## ordered SnSi2.5Ge0.5C3 [R3m, no. 160], P = 2.5 GPa
PBEsol results
calculated band gap: 0.00 eV

## LaPdAlGa intermetallic [Amm2, no. 38], 1/1 superlattice
PBEsol results
formation enthalpy: -0.76 eV atom⁻¹

## InO2H [Pmn2_1, no. 31], 600 K
r2SCAN results
κph ∥ a: 9.6 W/(m·K)
κL along b: 5.8 W/(m·K)
lattice thermal conductivity along the c axis: 7.2 W/(m·K)

## ordered Al1.5Ga0.5GeO5 [Pnn2, no. 34]
r2SCAN results
mean nearest-neighbour (NN) distance of aluminum for a coordination number of 5: 1.868 Å

## aluminum titanium telluride AlTi4Te8 [F-43m, no. 216]
r2SCAN+rVV10 results
ρ: 5.76 g/cc

## SrMgAg4In2 intermetallic [R-3m, no. 166]
r2SCAN results
Im ε_inter at ħω = 3 eV: 7.3
Im ε_inter at ħω = 5 eV: 2.8

## ZrTa2O7 [Cm]
r2SCAN results
calculated direct gap Eg^dir: 3.63 eV

## yttrium cobalt silicide YCo2Si2 [I4/mmm, no. 139]
r2SCAN results
electron–phonon coupling constant λ: 0.17
percentage of the electron-phonon coupling constant λ from the three lowest branches: 28 %
SC transition temperature (Tc): 0.00 K
superconducting Tc from anisotropic theory: 0.00 K
electronic specific heat coefficient γ including electron-phonon enhancement: 5.8 mJ/(K² mol of formula units)
electronic density of states N(EF) for both spin directions: 0.42 per eV per atom

## zirconium iron aluminum boride Zr2Fe5AlB2 [Pbam, no. 55]
r2SCAN results
volume per atom: 12.1 Å³/atom

## chromium aluminum boride Cr8Al3B [P422, no. 89]
PBEsol results
remark: without LO-TO splitting
highest phonon wavenumber at q = 0 (without LO–TO splitting): 645 1/cm

## Na3Cl [P4/mmm]
r2SCAN+rVV10 results
average Na Bader charge: 0.33 e
average Cl Bader charge: -0.99 e

## sodium silver neptunium oxide Na2AgNpO6 [C2/m, no. 12]
r2SCAN results
electron mass parallel to the b-axis: 0.94 mₑ
electron effective mass along c: 1.1 mₑ
conduction-band effective mass along the bc-plane normal: 28 mₑ

## NiPS [P2_13, no. 198]
r2SCAN results
G: 69.6 GPa
Young's modulus E: 175 GPa
Poisson coefficient: 0.26
ρ: 4.75 g/cc
bulk modulus B: 120 GPa
A^U: 0.04

## C14H11N2O11Tb [P-1]
r2SCAN+rVV10 results
2p orbital population per C atom (occupied states): 2.5
centre of gravity of the occupied C 2p states with respect to the top of the valence band: -5.04 eV
2p orbital population per O atom (occupied states): 4.8
centre of gravity of the occupied O 2p states with respect to the top of the valence band: -3.06 eV

## CuP2MoSe6 [C2/m, no. 12]
PBEsol+DMFT results
largest long-lived d-shell local moment in the paramagnetic state: 0.428 μB
maximum equal-time d-shell moment: 1.785 μB
quasi-particle mass in units of the bare band mass: 1.282

## magnesium niobium oxide Mg3Nb2O8 [C2/m, no. 12]
r2SCAN results
max. polar LO freq.: 881 1/cm

## thallium uranium fluoride Tl3UF8 [I4/mmm, no. 139]
r2SCAN+U shifted to the HSE06 gap results
ordinary index no at 589 nm (E ⊥ c): 1.81
n (E ∥ c, λ = 589 nm): 1.80

## Ge3AsP2 [C2/m, no. 12], electrons
HSE06+SOC results
maximum PF/τ at room temperature: 29 ×10¹⁰ W/(m K² s)

## Sr3Sc2O6 [Cmce], (111) surface
r2SCAN results
surface formation energy: 0.86 J/m2

## Sc7NCl12 [R-3, no. 148]
r2SCAN results
mean Bader basin volume V_Bader of Sc: 10.8 Å³
mean Bader basin volume V_Bader of N: 16.3 Å³
mean Bader basin volume V_Bader of Cl: 27.8 Å³

## Zr2NiRuSb2 [I-42d], electrons
r2SCAN+SOC results
remark: The undoped crystal's own electrons and holes change the coefficient by 10 μV/K or more up to 10¹⁸ per cm³ at 600 K and up to 10¹⁹ at 900 K, and the second set's often at heavier doping and lower temperature too. Those values hang on the gap, and on giving electrons and holes the same relaxation time. HSE06 gives these bands a gap of 0.83 eV
S (300 K, doping 1e+18 cm⁻³): -520 uV/K
S (300 K, doping 1e+19 cm⁻³): -323 uV/K
S (300 K, doping 1e+20 cm⁻³): -145 uV/K
S (300 K, doping 1e+21 cm⁻³): -40 uV/K

## Bi4Si3O12 [I-43d]
r2SCAN results
vibrational contribution to the free energy at 50 K: 74 meV/atom
vibrational contribution to the free energy at 100 K: 71 meV/atom
vibrational contribution to the free energy at 200 K: 60 meV/atom
vibrational contribution to the free energy at 298 K: 41 meV/atom
vibrational contribution to the free energy at 600 K: -50 meV/atom
vibrational contribution to the free energy at 1000 K: -225 meV/atom

## CoRh2Se4 [C2/m]
PBEsol+DMFT results
largest long-lived d-shell local moment in the paramagnetic state: 1.477 μB
maximum equal-time d-shell moment: 1.831 μB

## PuAl3 intermetallic [Pm-3m, no. 221]
r2SCAN results
principal component of the electric field gradient at the aluminum site: 2.36 ×10²¹ V/m²
EFG asymmetry parameter η at the Al site: 0.36
Al quadrupolar coupling magnitude: 8.36 MHz
highest Al NQR frequency: 2.45 MHz